Computed values

Within r²SCAN+rVV10, RbLuS2 in R-3m is found to have a total spin moment per formula unit of 0.00 μB.
B2CN2 in P3m1 was studied in r2SCAN, where its total spin moment per formula unit equals 0.00 μB.
Within r2SCAN, Gd1 I5 Ru1 Y3 in P1, #1 (remark: the magnetic order is undecided) is found to have a total spin moment per formula unit of 7.84 μB.
C1 In2 Nb2 in P6_3/mmc, #194 was studied in r2SCAN, where its total spin moment per formula unit equals 0.00 μB.
Within PBEsol, RbKTlFeO4 in I-4 (remark: not the ground state) is found to have a total spin moment per formula unit of 4.99 μB.
Mg4 S1 Se2 Te1 in P-4m2, #115 was studied in r2SCAN, where its total spin moment per formula unit equals 0.00 μB.
Within revPBE, orthorhombic LuFeO3 in Pnma (remark: in its own antiferromagnetic order) is found to have a total spin moment per formula unit of 0.00 μB.
manganese(III) sulfide in P-31c, #163 was studied in r2SCAN, where its total spin moment per formula unit equals 0.00 μB.
Within LDA, CrPt4Pd3 in I4/mmm is found to have a total spin moment per formula unit of 2.32 μB.
Ag15 Ba16 H1 P1 Sb15 in Amm2, #38 was studied in r²SCANh, where its total spin moment per formula unit equals 0.00 μB.
Within r2SCAN, RbBa2LuSi2O8 in C2/c is found to have a total spin moment per formula unit of 0.00 μB.
RbLaS2 in R-3m was studied in HSE06, where its total spin moment per formula unit equals 0.00 μB.
Within r²SCAN+rVV10, As3 Rb1 Zn4 in P4/mmm, #123 is found to have a total spin moment per formula unit of 0.00 μB.
Within r2SCAN, Li2Th3Sb2O4 in I4/mmm is found to have a total spin moment per formula unit of 0.00 μB.
WMn in Cmmm was studied in PBEsol (remark: another spin order may be lower), where its total spin moment per formula unit equals 1.33 μB.
PdBi in R3m was studied in r2SCAN, where its total spin moment per formula unit equals 0.00 μB.